First-principles data

Task: estimate the PET-OMat-S (machine-learned potential) result for Al2Co3RhNi2 in Fmmm.
Answer: formation energy -0.29 eV per atom

Q: What does DFT (r2SCAN) give for Sr₂Ru₃O₁₀ in P1̄, #2?
A: The formation energy is -1.64 eV per atom.

Q: What does DFT (PBEsol) give for WAlO₄ in C2/m, #12?
A: The formation energy is -2.56 eV per atom.

Q: What does LAK give for MgLaNi₂In₂ in P3̄m1, #164 (remark: doubtful: it includes the strain energy of another functional's geometry)?
A: The formation energy is -0.26 eV per atom.

Task: estimate the r2SCAN+rVV10 result for K3NpCl7 in Cm.
Answer: formation energy -2.27 eV per atom

Q: What does r2SCAN+U give for KDyCu6O8 in Pm-3?
A: The formation energy is -1.33 eV per atom.

Task: estimate the PET-OMAD-S (machine-learned potential) result for W₅Mo₄ in C2/m, #12.
Answer: formation energy 0.00 eV per atom

Q: What does DFT (r2SCAN) give for IrPt8Ga7Sn8 in F-43m?
A: The formation energy is -0.47 eV per atom.

Q: What does DFT (r2SCAN) give for Cu₉Ta₁₆O₄₈ in Fmmm, #69?
A: The formation energy is -2.54 eV per atom.

Q: What does DFT (r2SCAN) give for HoNiAl4 in Cmcm?
A: The formation energy is -0.59 eV per atom.

Q: What does DFT (r2SCAN) give for Mg₅Ag in R32, #155?
A: The formation energy is -0.06 eV per atom.

Q: What does r2SCAN+U+rVV10 give for AgVNO₅ in C2/m, #12?
A: The formation energy is -1.15 eV per atom.